## ScZn2CsBr8 (space group R-3)
r2SCAN+rVV10 results
Bader volume averaged over Cs sites: 38.8 Å^3
Bader volume averaged over Zn sites: 13.8 Å^3
Bader volume averaged over Sc sites: 10.4 Å^3
Bader volume averaged over Br sites: 35.9 Å^3

## ScLa2 (space group P-62m)
r²SCAN results
partial DOS of La 5d states at EF per eV and La atom: 1.06
partial DOS of La 4f states at EF per eV and La atom: 0.16
partial DOS of Sc 3d states at EF per eV and Sc atom: 1.43

## VTaCuO6 (space group P-1), P-1 order with 67% unlike pairs
LDA+U results
remark: not the ground state
maximum atom-resolved spin moment: 0.689 Bohr magnetons

## InSr3O (space group Pm-3m)
SevenNet-0 (machine-learned potential) results
minimum optical phonon frequency ω_min at the Γ point (imaginary modes negative): 77.30 cm-1

## Sr3BaN4Cl2 (space group P1)
HSE06 results
formation enthalpy: -1.2 eV per atom

## PaCuBaS4 (space group P2_1/m)
r²SCAN results
Ba-site Vzz: -9.45 ×10²¹ V/m²
electric field gradient asymmetry η at the barium nucleus: 0.14
Ba quadrupolar coupling magnitude: 53.9 MHz
frequency of the uppermost Ba NQR line: 27.1 MHz
Cu-site Vzz: 1.12 ×10²¹ V/m²
electric field gradient asymmetry η at the copper nucleus: 0.09

## FeAl (space group P4/mmm)
PBEsol+DMFT at 600 K with a fixed double counting results
smaller of the magnetic-ion shares of the valence and conduction band edge states in DMFT, taken as 0 when no gap exists or a wide band sets it: 0.00 %

## Rb3As2 (space group C2/c)
r2SCAN+rVV10 results
per-atom electron population of the occupied Rb(4p) states: 6.0
mean energy of the filled rubidium 4p states measured from the Fermi level: -12.48 eV
per-atom electron population of the occupied As(4s) states: 1.7
mean energy of the filled arsenic 4s states measured from the Fermi level: -9.96 eV
per-atom electron population of the occupied As(4p) states: 4.2
mean energy of the filled arsenic 4p states measured from the Fermi level: -1.89 eV

## AuCa2O2Br (space group R-3m)
HSE06 results
remark: without LO-TO splitting
ω_max(Γ): 609 cm-1

## AuRhSb4 (space group P2_1/c)
r²SCAN results
Bader partial charge averaged over Rh sites: -0.59 e
Bader partial charge averaged over Au sites: -0.71 e
Bader partial charge averaged over Sb sites: 0.33 e

## W3ZrFr2O12 (space group C2), Zr-site vacancy
r2SCAN with HSE06 band edges results
(3+/1+) transition level above the valence band: 1.87 eV
(3+/1+) transition level below the conduction band: 2.52 eV
(1+/0) donor level above the valence band: 1.96 eV
(1+/0) donor level below the conduction band: 2.42 eV
(0/1-) acceptor level above the valence band: 1.99 eV
(0/1-) acceptor level below the conduction band: 2.40 eV

## Sr2Cu2In (space group Cmmm)
r²SCAN results
Sr-site Vzz: -2.35 ×10²¹ V/m²
electric field gradient asymmetry η at the strontium nucleus: 0.50
Sr quadrupolar coupling magnitude: 17.3 MHz
frequency of the uppermost Sr NQR line: 2.83 MHz
Cu-site Vzz: 5.13 ×10²¹ V/m²
electric field gradient asymmetry η at the copper nucleus: 0.24